At the r²SCAN level, TiWB2 [Pmc21] shows an energy above hull of 17 meV/atom, a cohesive energy of 7.08 eV/atom, a states at Fermi level of 0.16 per eV per atom, an unenhanced Sommerfeld coefficient of 1.52 mJ/(mol K²), a density of 10.25 g/cm³ and a formation energy with spin-orbit coupling of -0.807 eV/atom. According to r²SCAN, PdGa₂Al₈ [C2/m] has an energy above hull of 100 meV/atom, a cohesive energy of 3.60 eV/atom, a states at Fermi level of 0.33 per eV per atom, an unenhanced Sommerfeld coefficient of 8.6 mJ/(mol K²) and a density of 4.41 g/cm³. At the r²SCAN level, Rb₂ZnH₄ [Pnma] shows an isochoric heat capacity (50 K) of 49.7 J/(mol K), an isochoric heat capacity (100 K) of 70.7 J/(mol K), an isochoric heat capacity (200 K) of 94.5 J/(mol K), an isochoric heat capacity (298 K) of 112.0 J/(mol K), an isochoric heat capacity (600 K) of 143.5 J/(mol K) and an isochoric heat capacity (1000 K) of 160.3 J/(mol K). According to r²SCAN, Sc3Pt4Al [P4/mmm] has an energy above hull of 60 meV/atom, a cohesive energy of 6.03 eV/atom, a states at Fermi level of 0.45 per eV per atom, an unenhanced Sommerfeld coefficient of 8.40 mJ/(mol K²), a density of 11.59 g/cm³ and a formation energy with spin-orbit coupling of -1.204 eV/atom. At the PBEsol+DMFT level, TiPd₂ [C2/m] shows an electronic heat capacity coefficient γ of 3.951 mJ/(mol K²). At the PBEsol+DMFT level, Ni₄ZnAl(100) surface [C2/m] (7.6 Å thick film) shows an electronic heat capacity coefficient γ of 27.570 mJ/(mol K²). At the r²SCAN level, CrRu2 [C2/m] shows an energy above hull of 77 meV/atom, a cohesive energy of 5.28 eV/atom, a states at Fermi level of 0.76 per eV per atom, an unenhanced Sommerfeld coefficient of 5.40 mJ/(mol K²) and a density of 10.53 g/cm³. At the r²SCAN level, Ni₂Zn₅ [P4/mbm] shows an energy above hull of 43 meV/atom, a cohesive energy of 2.55 eV/atom, a states at Fermi level of 0.37 per eV per atom, an unenhanced Sommerfeld coefficient of 6.02 mJ/(mol K²) and a density of 8.04 g/cm³. At the r²SCAN level, Hf2SnGeO8 [Cmmm] shows a lowest optical phonon at the zone centre (negative if imaginary) of 87.62 cm⁻¹, a mean linear thermal expansion coefficient at 300 K of 3.459 10⁻⁶/K, a mean Grüneisen parameter at 300 K of 0.884, a heat capacity at constant pressure at 300 K of 223.2 J/(mol K) and an entropy at 298.15 K of 210.5 J/(mol K). At the r²SCAN level, Cr₄Ni₁₅Ga [P4/mmm] shows an energy above hull of 17 meV/atom, a cohesive energy of 4.37 eV/atom, a states at Fermi level of 1.01 per eV per atom, an unenhanced Sommerfeld coefficient of 47.6 mJ/(mol K²) and a density of 8.75 g/cm³. At the PBEsol+DMFT level, RuSF [P3m1] shows an electronic heat capacity coefficient γ of 10.785 mJ/(mol K²). At the r2SCAN+rVV10 level, Ba₂CaIn₂P₄ [C2/m] shows an isochoric heat capacity (50 K) of 77.4 J/(mol K), an isochoric heat capacity (100 K) of 144.9 J/(mol K), an isochoric heat capacity (200 K) of 196.2 J/(mol K), an isochoric heat capacity (298 K) of 210.6 J/(mol K), an isochoric heat capacity (600 K) of 220.5 J/(mol K) and an isochoric heat capacity (1000 K) of 223.2 J/(mol K).